ordered Hf0.5Zr0.5Rh3 (#123) was studied in r2SCAN, where its unit cell volume equals 120.7 Å³, its number of atoms in the cell equals 8 and its volume per atom equals 15.09 Å³.

Within vdW-DF-cx, auricupride (AuCu3) is found to have a volume of the conventional unit cell (4 atoms) of 52.19 Å³.